With a fit to the RPA's screening (on r2SCAN's bands), we obtain for Ga3AlN4 (Pm) an inverse screening length of 1.42 Å⁻¹.
With r2SCAN+rVV10, we obtain for SrAl2As2 (R-3m) an ab-plane effective electron mass of 0.24 m_e and an electron effective mass m_e* along the c direction of 1.8 m_e.